ScAlTe3 [Ama2] by diffusion Monte Carlo on cohesion (with LDA's fixed nodes) => DMC atomization energy per atom 3.93 eV atom⁻¹
B3AsP2 [Imm2] by diffusion Monte Carlo on cohesion (with LDA's fixed nodes) => DMC atomization energy per atom 5.02 eV atom⁻¹
ordered BeSiAs₀.₅P₁.₅ [C2] by diffusion Monte Carlo on cohesion (with LDA's fixed nodes) => DMC atomization energy per atom 4.07 eV atom⁻¹